Q: What does r²SCAN give for Al12Cu6Ba (R-3m, No. 166)?
A: The energy above hull is 86 meV/atom, the cohesive energy is 3.77 eV/atom, the states at Fermi level is 0.27 per eV per atom, the unenhanced Sommerfeld coefficient is 12.0 mJ/(mol K²) and the density is 4.28 g/cm³.

Task: estimate the a learned potential, harmonic, on a structure that the potential relaxed and DFT didn't result for SbSe2 (P-3m1, No. 164).
Answer: ratio of the lowest phonon gap's upper edge to its lower (1 if there is no gap) by a learned potential 1.07, zero-point energy by a learned potential 21.5 meV per atom and vibrational entropy at 298 K by a learned potential 127.5 J/(mol K)

Task: estimate the r²SCAN result for PdPb2LiO6 (P2_1/c, No. 14).
Answer: energy above hull 37 meV/atom, cohesive energy 3.88 eV/atom, states at Fermi level 0.29 per eV per atom, unenhanced Sommerfeld coefficient 6.7 mJ/(mol K²), density 8.73 g/cm³ and formation energy with spin-orbit coupling -0.990 eV/atom

Task: estimate the r²SCAN result for HfGe (Fm-3m, No. 225).
Answer: specific heat at 300 K 0.191 J/(g K) and electrons part of heat capacity 0.2 J/(mol K)